First-principles data

Formula; Space group; Case; experimental value; Theory; Remark; Result
NbLa3O7; C222_1, No. 20; -; -; r2SCAN meta-GGA; -; "energy above hull 8 meV/atom; cohesive energy 7.03 eV/atom; density 6.14 g/cm³"
(10-2)-oriented Pd3NiAgSe4 surface; P2_1, No. 4; no spin; -; r2SCAN meta-GGA; -; surface energy 0.64 J/m2
Rb3(B12H12)Br; R-3m; -; -; r2SCAN meta-GGA; -; band centre from the valence band top (filled shells, Br 4p) -0.20 eV
amorphous Co59Ga17B24 alloy; -; -; -; r2SCAN meta-GGA; a learned potential made the glass; "density 8.044 g/cm³; mean coordination 11.81; mean bond length 2.415 Å; formation energy -0.020 eV/atom"
NiCaCN; P4/nmm, No. 129; -; -; r2SCAN meta-GGA; -; "interband ε2 (0.5 eV) 18; interband ε2 (0.75 eV) 22; interband ε2 (1 eV) 21; interband ε2 (1.25 eV) 12; interband ε2 (1.5 eV) 8.3; interband ε2 (2 eV) 5.4"
Mo2RuSe4; P-1, No. 2; Mo vacancy (V_Mo), site 2i at 0.26 0.46 0.59, in the growth that favours it most; -; r²SCAN with HSE06 band edges; further charges may be stable; "formation energy with Fermi level at valence band top (charge -1) 2.98 eV; formation energy with Fermi level at valence band top (charge -2) 3.53 eV; formation energy with Fermi level at valence band top (charge -3) 4.78 eV"
Hf2VS4Te2; C2/m; -; -; rVV10; -; "spin polarisation near the Fermi level 73.72 %; shear modulus (Hill average) 14.49 GPa; Young's modulus (Hill average) 36.91 GPa; largest spin moment on one atom 1.422 μB; Poisson's ratio (Hill average) 0.274"
W2CrLiO8; C2/c, No. 15; at 300 K; -; r²SCAN+U; -; "cubic forces at classical thermal displacements percent of harmonic 14; four phonon percent of heat carrying phonons scattering 7; tunnelling percent of conductivity 8"
CdNiRhSc; F-43m, No. 216; -; -; HSE06 hybrid DFT; -; lowest optical phonon at the zone centre (negative if imaginary) 146.3 cm⁻¹
ThCr2Si2-type Pd2SrSb2; -; -; -; r2SCAN meta-GGA; -; "states at the Fermi level per eV per atom of its element (Sr 4d) 0.27; states at the Fermi level per eV per atom of its element (Pd 4d) 0.26; states at the Fermi level per eV per atom of its element (Sb 5s) 0.042; states at the Fermi level per eV per atom of its element (Sb 5p) 0.38"
Cu2AgSe2; P2_1/m, No. 11; -; -; r²SCAN+rVV10; -; net magnetic moment 0.00 μB/atom
MoPO4; Cmcm, No. 63; at 15 GPa; -; revTPSS; not the ground state; largest spin moment on one atom 2.589 μB
chalcopyrite MgGeSb2; -; Sb-on-Ge antisite (Sb_Ge); -; r²SCAN+rVV10 with HSE06 band edges; -; "transition level above valence band (+1/0) 0.77 eV; transition level below conduction band (+1/0) 0.22 eV; transition level above valence band (0/-1) 0.83 eV; transition level below conduction band (0/-1) 0.16 eV"
cesium thiocyanate (CsSCN); Pnma, No. 62; -; density 2.98 g/cm³ (orthorhombic); r²SCAN+rVV10; -; "energy above hull 9 meV/atom; cohesive energy 4.67 eV/atom; density 3.12 g/cm³"
Zr2P3O12; R-3c, No. 167; -; -; r2SCAN meta-GGA; -; volume 15.6 Å³/atom
PtNi2CuAl4; P4mm; -; -; DFT (PBEsol); -; formation energy -0.63 eV/atom
InZn2YMg; I-4m2, No. 119; -; -; r2SCAN meta-GGA; -; lowest optical phonon at the zone centre (negative if imaginary) 92.69 cm⁻¹
AgK2PS4; P-1, No. 2; -; -; r²SCAN+rVV10; -; "bulk over shear modulus 2.37; longitudinal sound speed 3.59 km/s; transverse sound speed 1.87 km/s; mean sound speed 2.09 km/s; Debye temperature 213 K; minimum lattice thermal conductivity 0.48 W/(m K)"
Re2C; P63/mmc; -; -; vdW-DF3-opt2; -; formation energy -0.10 eV/atom
BiZn4CsAs2; P4/mmm, No. 123; at 1 GPa; -; HSE06 hybrid DFT; -; lowest optical phonon at the zone centre (negative if imaginary) -39.08 cm⁻¹
CB4Cl6O; R3m, No. 160; -; -; HSE06 hybrid DFT; -; calculated smallest direct gap 5.378 eV
a-Al28.57Mg14.29O57.14 (at.%); -; Al-site Zr (Zr_Al); -; HSE06 hybrid DFT; "this method failed its lab check; a learned potential made the glass"; "standard deviation over sites of the transition level above valence band (+1/0) 0.24 eV; standard deviation over sites of the transition level above valence band (0/-1) 0.62 eV; standard deviation over sites of the transition level above valence band (+1/-1) 0.26 eV"
PtFe8Ta3; R3m, No. 160; -; -; r2SCAN meta-GGA; -; "shear modulus 104 GPa; Young's modulus 267 GPa; Poisson ratio 0.28; density 12.4 g/cm³; hydrostatic bulk modulus 199 GPa; universal anisotropy index 0.29"
U2KS6; Immm, No. 71; -; -; MS-B86bl; -; calculated band gap 0.00 eV